First-principles data

1. MgGe2B12 [Pnma]: r²SCAN+rVV10 ΔH<sub>f</sub> -0.1 eV per atom
2. AlWTaTi [F-43m, No. 216]: SOGGA ΔH<sub>f</sub> -0.2 eV per atom
3. MgCoRh2 [Fm-3m]: r²SCAN ΔH<sub>f</sub> -0.2 eV per atom
4. Sn<sub>4</sub>BiTeSe<sub>2</sub> [P2/m, No. 10]: r²SCAN+rVV10 ΔH<sub>f</sub> -0.2 eV per atom